Simulation summary

compound & symmetry & case & theory & remark & surface IP [eV] & observed \\
\hline
MnNi$_{2}$S$_{6}$ & C2/m & atomically thin sheet, 2 ML & HISS & - & 6.19 & - \\
melilite-type Sr$_{2}$MgGe$_{2}$O$_{7}$ & - & (100)-oriented surface, O termination above Sr, from the bulk band edges & r²SCAN & - & 7.68 & - \\
Sr2Ga2S5 & Pbca & (001) surface, ending in S over Sr, from the bulk band edges & r²SCAN & - & 5.13 & - \\
Ba$_{3}$InCl$_{3}$F$_{6}$ & P6$_{3}$/m & (10-10)-oriented surface, Cl termination above Ba and 2 F, from the bulk band edges & HSE06 & - & 7.47 & - \\
LaCu$_{2}$F$_{6}$ & C2/m & (110)-oriented surface, 7.4 Å thin film & HISS & doubtful: this k-mesh is coarse for a metal & 5.82 & - \\
IrP$_{3}$O$_{9}$ & P-1 & (001)-oriented surface, half a plane of Ir termination above O, from the bulk band edges & r²SCAN & - & 6.54 & - \\
tetragonal tin monoxide & - & atomically thin sheet, 2 ML & r2SCAN+D3(BJ) & - & 4.69 & SnO (P4/nmm): surface ionisation energy = 4.65 eV (film, p-type, measured in air, photoelectron spectroscopy in air) \\
tetraindium tritelluride (In$_{4}$Te$_{3}$) & Pnnm & (010)-oriented surface, Te termination above In, In and Te, from the bulk band edges & HSE06 & - & 4.54 & - \\
ordered Sr$_{0.5}$Ca$_{0.5}$ZnF$_{4}$ & I-4 & (101)-oriented surface, F termination above Zn, F, F and SrF, from the bulk band edges & r²SCAN & - & 8.63 & - \\
ordered Mg$_{0.75}$Zn$_{0.25}$O & Pm-3m & (100)-oriented surface, MgZnO$_{2}$ termination above Mg$_{2}$O$_{2}$, from the bulk band edges & HSE06 & - & 5.44 & - \\
Cu2HgGeTeS3 & Cm & (110) surface, ending in half a plane of Hg over S, from the bulk band edges & HSE06 & - & 5.61 & - \\
vanadyl molybdate (VMoO$_{5}$) & P4/n & (201)-oriented surface, O termination above O (out of VO$_{2}$), VO (out of VO$_{2}$) and O, from the bulk band edges & HSE06 & - & 7.87 & - \\